Computed values

Ba2HOI (P3m1) was studied in diffusion Monte Carlo on cohesion (with LDA's fixed nodes), where its cohesive energy by diffusion Monte Carlo equals 4.04 eV per atom.